Calculated properties

| Formula | Symmetry | Method | Cell volume V (hexagonal axes) [Å³] | Number of atoms in the cell |
|---|---|---|---|---|
| rhombohedral YRbS2 | #166 | r²SCAN+rVV10 | 323.6 | 12 |